According to DFT-LDA, rock-salt SiC (remark: doubtful: it includes the strain energy of another functional's geometry) has an energy relative to the wurtzite structure of 666.4 meV/atom.